Ag3Te2Se4 (space group C2/m) was studied in r2SCAN+rVV10, where its electric field gradient (EFG) Vzz at tellurium nuclei equals -48.0 ×10²¹ V/m² and its EFG asymmetry parameter η at the Te site equals 0.46. Within r2SCAN+rVV10, RhV3S8 (rhodium vanadium sulfide) (space group C2) is found to have an electric field gradient (EFG) Vzz at rhodium nuclei of -2.59 ×10²¹ V/m² and an EFG asymmetry parameter η at the Rh site of 0.86.